First-principles data

r2SCAN predicts that Cu5O4(PO4)2 (P21/c) has an electric field gradient V$_{zz}$ at P of -3.73 ×10²¹ V/m² and a η of the EFG at P of 0.88.
PBEsol gives CaIrAu (Imma) a bulk modulus K of 137 GPa.
r2SCAN predicts that Ta$_2$VRh$_5$ (Pbam) has an electric field gradient V$_{zz}$ at Ta of -2.63 ×10²¹ V/m², a η of the EFG at Ta of 0.15, a magnitude of the Ta quadrupole coupling constant of 202 MHz, a maximum tantalum nuclear quadrupole resonance (NQR) frequency of 43.1 MHz, an electric field gradient V$_{zz}$ at V of 3.07 ×10²¹ V/m² and a η of the EFG at V of 0.31.
r2SCAN+rVV10 gives BaSrAuN (Cmcm) (at 300 K) a cutoff frequency for 50% of the phonon heat transport of 83 cm-1 and a cutoff frequency for 90% of the phonon heat transport of 255 cm-1.